Calculated properties

MgCs$_{2}$Cl$_{4}$ (space group No. 139) | BLYP+D3(BJ) | direction-averaged optical dielectric constant 2.693 | n$_{avg}$ (long-wavelength limit, mean over directions) 1.641 | optical anisotropy Δn (n$_{e}$ − n$_{o}$) -0.011
CaSe(100) (Fm$\bar{3}$m)/InGaAs$_{2}$(100) (P$\bar{4}$m2) [zincblende (110)] heterointerface, fit 2 | r²SCAN+rVV10 with HSE06 band edges | VBO (CaSe relative to InGaAs$_{2}$) -0.848 eV | CBO (CaSe relative to InGaAs$_{2}$) 1.44 eV
AlCo$_{2}$AgTe$_{4}$ (space group No. 121) | DFT (PBEsol) (remark: not the ground state; doubtful; without LO-TO splitting) | maximum zone-center phonon frequency (no LO-TO splitting) 299 1/cm
NbTa$_{2}$LaN$_{6}$ (space group No. 139) | r2SCAN meta-GGA | heat of formation -1.19 eV/atom
AgRuO(PO4) (space group Pnna) | r²SCAN+rVV10 | average volume per atom 12.7 A^3/atom
AgHg2RhF8 (space group P2/m) | r²SCAN+rVV10 | energy above hull (E$_{hull}$) 38 meV per atom | E$_{coh}$ 3.07 eV/atom | ρ 7.82 g/cm³ | heat of formation with spin-orbit effects included -1.597 eV/atom
UInCsBr$_{6}$ (space group No. 163) | r²SCAN+U | magnetic polarization J 0.057 T
CaY2S4 (space group Pnma) | r2SCAN meta-GGA | effective electron mass in the b direction 0.30 m₀ | m$_{e}$* along a 0.61 m₀ | c-axis electron effective mass 1.3 m₀
rubidium hexafluorotantalate(V) (space group No. 225), +2% [001] uniaxial strain, lateral dimensions fixed | SG4 | lowest Γ-point phonon frequency excluding acoustic modes (imaginary reported as negative) 20.20 1/cm | direction-averaged optical dielectric constant 1.672 | n$_{avg}$ (long-wavelength limit, mean over directions) 1.293 | optical anisotropy Δn (n$_{e}$ − n$_{o}$) -0.003
Ti7TaC8 (space group Fm-3m), dilute Si solute | r2SCAN meta-GGA (remark: it replaces C) | enthalpy of dissolution per solute atom at saturation 3.02 eV | volume change ΔV 10.5 Å³ per solute atom
Ba$_{2}$GeSbAs (space group No. 11) | r²SCAN+rVV10 | absorption cross section per unit volume of a small sphere in water from 400 to 700 nm 11 μm²/μm³ | absorption cross section per unit volume of a small sphere in water from 700 to 1350 nm 5.1 μm²/μm³
SnCoYLa$_{2}$ (space group No. 123) | r2SCAN meta-GGA | shortest La–Co bond length 2.54 Å | shortest Y–Co bond length 2.74 Å | shortest Y–Sn bond length 3.59 Å
GaPtPd$_{2}$ (space group No. 127) | r2SCAN meta-GGA | g(E$_{F}$) 0.63 per eV per atom
VRbBr$_{3}$ (space group No. 194) | r²SCAN+U+rVV10 | mean Bader charge on rubidium atoms 0.88 e | mean Bader charge on vanadium atoms 1.32 e | mean Bader charge on bromine atoms -0.73 e
GaZn$_{2}$Y$_{3}$ (space group No. 123) | GAM | DOS within ~0.2 eV of E$_{F}$ 0.833 states/eV per atom
MgZn2Al3 (space group Immm) | r2SCAN meta-GGA | 450 nm reflectance 81 % | 550 nm reflectance 75 % | 633 nm reflectance 73 % | 650 nm reflectance 72 %